Task: estimate the r2SCAN meta-GGA result for Hf4NiAs in I422.
Answer: width of hyperbolic range 0.00 eV and mean interband ε2 from 800 to 2500 nm 47

Task: estimate the r2SCAN meta-GGA result for orthorhombic intermetallic Au4Zn2Ga in Cmcm, #63.
Answer: width of hyperbolic range 0.00 eV and mean interband ε2 from 800 to 2500 nm 32

Task: estimate the r2SCAN meta-GGA result for monoclinic Y6AsP3S2 in C2/m, #12.
Answer: width of hyperbolic range 0.00 eV and mean interband ε2 from 800 to 2500 nm 0.91

Task: estimate the r2SCAN meta-GGA result for orthorhombic intermetallic CaMg4Cu in Pmma, #51.
Answer: width of hyperbolic range 0.00 eV and mean interband ε2 from 800 to 2500 nm 40

Q: What does r2SCAN meta-GGA give for tetragonal intermetallic Ta5RhPt4 in P4/mmm, #123?
A: The width of hyperbolic range is 0.00 eV and the mean interband ε2 from 800 to 2500 nm is 30.

Task: estimate the r2SCAN meta-GGA result for tetragonal intermetallic Sr2Pd3CuZn4 in P-4m2, #115.
Answer: width of hyperbolic range 0.00 eV and mean interband ε2 from 800 to 2500 nm 41

Task: estimate the r2SCAN meta-GGA result for orthorhombic intermetallic Ba4NiZn3 in Pmm2, #25.
Answer: width of hyperbolic range 0.00 eV and mean interband ε2 from 800 to 2500 nm 33

Task: estimate the r2SCAN meta-GGA result for tetragonal intermetallic Y2MgAu3Zn4 in P-4m2, #115.
Answer: width of hyperbolic range 0.00 eV and mean interband ε2 from 800 to 2500 nm 33

Q: What does r2SCAN meta-GGA give for tetragonal LaPdZnGe2 (lanthanum palladium zinc germanide) in I-4m2, #119?
A: The width of hyperbolic range is 0.01 eV and the mean interband ε2 from 800 to 2500 nm is 27.

Q: What does r2SCAN meta-GGA give for tetragonal intermetallic MgIr4Zn8 in I4/mmm, #139?
A: The width of hyperbolic range is 0.00 eV and the mean interband ε2 from 800 to 2500 nm is 10.

Q: What does r2SCAN meta-GGA give for tetragonal Sr2Ir4AlGe3 (strontium iridium aluminum germanide) in P-4m2, #115?
A: The width of hyperbolic range is 0.00 eV and the mean interband ε2 from 800 to 2500 nm is 36.

Task: estimate the r2SCAN meta-GGA result for orthorhombic intermetallic Sr3Pt2Zn3 in Cmcm, #63.
Answer: width of hyperbolic range 0.00 eV and mean interband ε2 from 800 to 2500 nm 33

Q: What does r2SCAN meta-GGA give for monoclinic Sr2Cu3Si2 (strontium copper silicide) in C2/m, #12?
A: The width of hyperbolic range is 0.00 eV and the mean interband ε2 from 800 to 2500 nm is 23.

Task: estimate the r2SCAN meta-GGA result for hexagonal Al in P-62m, #189.
Answer: width of hyperbolic range 0.00 eV and mean interband ε2 from 800 to 2500 nm 114

Task: estimate the r2SCAN meta-GGA result for trigonal intermetallic Sc3Pd4Al2 in P-3m1, #164.
Answer: width of hyperbolic range 0.00 eV and mean interband ε2 from 800 to 2500 nm 48

Task: estimate the r2SCAN meta-GGA result for trigonal intermetallic NiRhSn2 in P-3m1, #164.
Answer: width of hyperbolic range 0.00 eV and mean interband ε2 from 800 to 2500 nm 23